Calculated properties

* Rh9CrV2 [P4/mmm]: r2SCAN with spin–orbit coupling spin part of the magnetisation 0.13 T
* Co8Mn [I4/mmm]: r2SCAN with spin–orbit coupling spin part of the magnetisation 2.10 T
* Ni9La2Ba [R-3m]: r2SCAN with spin–orbit coupling spin part of the magnetisation 0.10 T
* Co8Si [I4/mmm]: r2SCAN with spin–orbit coupling spin part of the magnetisation 1.63 T
* ZnCuNi14 [Amm2]: r2SCAN with spin–orbit coupling spin part of the magnetisation 0.64 T
* Mn3SiC [Cmcm]: r2SCAN with spin–orbit coupling spin part of the magnetisation 1.58 T
* AlV7 [R-3m]: r2SCAN with spin–orbit coupling spin part of the magnetisation 0.07 T
* WVCrO6 [P-31c]: r2SCAN with spin–orbit coupling spin part of the magnetisation 0.62 T